First-principles data

Q: What does r2SCAN give for CuF6KMn (C2/c, monoclinic)?
A: The unit cell volume (Z = 4) is 544.7 Å³ and the volume per atom is 15.13 Å³.

Task: estimate the BEEF-vdW result for LiIrTe2 (P-3m1).
Answer: unit-cell volume (4 atoms) 89.06 Å³ and volume per atom 22.26 Å³

Task: estimate the r2SCAN+rVV10 result for GaSnSr (P6_3/mmc, hexagonal).
Answer: unit cell volume (Z = 4) 335.3 Å³

Q: What does PBEsol give for AgAlAuInS2Se2 (C2, monoclinic)?
A: The volume of the unit cell is 378.6 Å³, the number of atoms in the cell is 16 and the volume per atom is 23.66 Å³.

Q: What does PET-MAD-S 1.6 (machine-learned potential) give for NTa2 (P-31m, trigonal)?
A: The volume of the conventional unit cell (9 atoms) is 120.1 Å³.

Q: What does TM give for NiAg3 (I4/mmm)?
A: The unit cell volume is 121.1 Å³ and the number of formula units Z is 2.

Task: estimate the optB88-vdW result for HfNbCSi (R3m).
Answer: volume of the conventional unit cell (hexagonal axes) 180.4 Å³ and number of formula units Z 3

Task: estimate the PBEsol result for HfNb2O8V (Cmmm, orthorhombic).
Answer: unit cell volume (24 atoms) 273.4 Å³